{"compound": "rhombohedral NaSr₃RuO₆", "space_group": "R3̄c", "system": "temp. 300 K", "method": "DFT (r2SCAN)", "a-axis lattice thermal conductivity of a single 100 nm grain [W/(m·K)]": 3.5, "lattice thermal conductivity along the b axis within a single 100 nm grain [W/(m·K)]": 3.5, "lattice thermal conductivity along the c axis within a single 100 nm grain [W/(m·K)]": 3.6}
{"compound": "monoclinic NiCr₂Se₄", "space_group": "C2/m", "system": "temp. 300 K", "method": "DFT (r2SCAN)", "a-axis lattice thermal conductivity of a single 100 nm grain [W/(m·K)]": 2.4, "lattice thermal conductivity along the b axis within a single 100 nm grain [W/(m·K)]": 4.4, "lattice thermal conductivity along the c axis within a single 100 nm grain [W/(m·K)]": 3.4}
{"compound": "E-type Ho₂Si₂O₇", "space_group": "Pnma", "system": "temp. 600 K", "method": "DFT (r2SCAN)", "a-axis lattice thermal conductivity of a single 100 nm grain [W/(m·K)]": 1.9, "lattice thermal conductivity along the b axis within a single 100 nm grain [W/(m·K)]": 2.5, "lattice thermal conductivity along the c axis within a single 100 nm grain [W/(m·K)]": 2.3}
{"compound": "rhombohedral Sb₄Te₃", "space_group": "R3̄m", "system": "temp. 300 K", "method": "r²SCAN+rVV10", "remark": "metallic, and in good metals electrons carry most of the heat; the lattice part leaves out scattering by electrons, so may be too high", "a-axis lattice thermal conductivity of a single 100 nm grain [W/(m·K)]": 1.8, "lattice thermal conductivity along the b axis within a single 100 nm grain [W/(m·K)]": 1.8, "lattice thermal conductivity along the c axis within a single 100 nm grain [W/(m·K)]": 0.49}
{"compound": "tetragonal SrNi₂V₂O₈", "space_group": "I4₁cd", "system": "temp. 300 K", "method": "r²SCAN+U", "a-axis lattice thermal conductivity of a single 100 nm grain [W/(m·K)]": 1.5, "lattice thermal conductivity along the b axis within a single 100 nm grain [W/(m·K)]": 1.5, "lattice thermal conductivity along the c axis within a single 100 nm grain [W/(m·K)]": 2.1}
{"compound": "orthorhombic Ca₅TaN₅", "space_group": "Pbcm", "system": "temp. 300 K", "method": "DFT (r2SCAN)", "a-axis lattice thermal conductivity of a single 100 nm grain [W/(m·K)]": 2.9, "lattice thermal conductivity along the b axis within a single 100 nm grain [W/(m·K)]": 2.4, "lattice thermal conductivity along the c axis within a single 100 nm grain [W/(m·K)]": 3.6}
{"compound": "monoclinic La₂NSeF", "space_group": "C2/m", "system": "temp. 300 K", "method": "DFT (r2SCAN)", "a-axis lattice thermal conductivity of a single 100 nm grain [W/(m·K)]": 1.4, "lattice thermal conductivity along the b axis within a single 100 nm grain [W/(m·K)]": 4.1, "lattice thermal conductivity along the c axis within a single 100 nm grain [W/(m·K)]": 1.9}
{"compound": "perovskite TmVO₃", "system": "temp. 300 K", "method": "r²SCAN+U", "a-axis lattice thermal conductivity of a single 100 nm grain [W/(m·K)]": 4.0, "lattice thermal conductivity along the b axis within a single 100 nm grain [W/(m·K)]": 3.9, "lattice thermal conductivity along the c axis within a single 100 nm grain [W/(m·K)]": 3.9}
{"compound": "orthorhombic Cd₃Zn₂TeSe₄", "space_group": "Imm2", "system": "temp. 300 K", "method": "r²SCAN+rVV10", "a-axis lattice thermal conductivity of a single 100 nm grain [W/(m·K)]": 2.2, "lattice thermal conductivity along the b axis within a single 100 nm grain [W/(m·K)]": 1.3, "lattice thermal conductivity along the c axis within a single 100 nm grain [W/(m·K)]": 1.4}
{"compound": "monoclinic Y₄Al₂O₉", "space_group": "P2₁/c", "system": "temp. 600 K", "method": "DFT (r2SCAN)", "a-axis lattice thermal conductivity of a single 100 nm grain [W/(m·K)]": 1.6, "lattice thermal conductivity along the b axis within a single 100 nm grain [W/(m·K)]": 1.5, "lattice thermal conductivity along the c axis within a single 100 nm grain [W/(m·K)]": 1.3}
{"compound": "monoclinic Zn₂MoO₄(TeO₃)", "space_group": "P2₁", "system": "temp. 300 K", "method": "DFT (r2SCAN)", "a-axis lattice thermal conductivity of a single 100 nm grain [W/(m·K)]": 1.4, "lattice thermal conductivity along the b axis within a single 100 nm grain [W/(m·K)]": 1.1, "lattice thermal conductivity along the c axis within a single 100 nm grain [W/(m·K)]": 1.1}
{"compound": "triclinic Gd₂Si₂O₇", "system": "temp. 600 K", "method": "DFT (r2SCAN)", "a-axis lattice thermal conductivity of a single 100 nm grain [W/(m·K)]": 1.2, "lattice thermal conductivity along the b axis within a single 100 nm grain [W/(m·K)]": 1.2, "lattice thermal conductivity along the c axis within a single 100 nm grain [W/(m·K)]": 1.1}
{"compound": "monoclinic MgSnAsP", "space_group": "Cc", "system": "temp. 600 K", "method": "r²SCAN+rVV10", "a-axis lattice thermal conductivity of a single 100 nm grain [W/(m·K)]": 3.1, "lattice thermal conductivity along the b axis within a single 100 nm grain [W/(m·K)]": 2.8, "lattice thermal conductivity along the c axis within a single 100 nm grain [W/(m·K)]": 3.3}
{"compound": "tetragonal Cu₂GaAlS₄", "space_group": "I4̄2m", "system": "temp. 600 K", "method": "DFT (r2SCAN)", "a-axis lattice thermal conductivity of a single 100 nm grain [W/(m·K)]": 2.4, "lattice thermal conductivity along the b axis within a single 100 nm grain [W/(m·K)]": 2.4, "lattice thermal conductivity along the c axis within a single 100 nm grain [W/(m·K)]": 1.7}
{"compound": "La15GdO24", "space_group": "C2", "system": "at 300 K", "method": "DFT (r2SCAN)", "a-axis lattice thermal conductivity of a single 100 nm grain [W/(m·K)]": 3.3, "lattice thermal conductivity along the b axis within a single 100 nm grain [W/(m·K)]": 3.5, "lattice thermal conductivity along the c axis within a single 100 nm grain [W/(m·K)]": 3.4}
{"compound": "trigonal LaRhTeO₆", "space_group": "P3̄1c", "system": "temp. 300 K", "method": "DFT (r2SCAN)", "a-axis lattice thermal conductivity of a single 100 nm grain [W/(m·K)]": 6.5, "lattice thermal conductivity along the b axis within a single 100 nm grain [W/(m·K)]": 6.5, "lattice thermal conductivity along the c axis within a single 100 nm grain [W/(m·K)]": 4.3}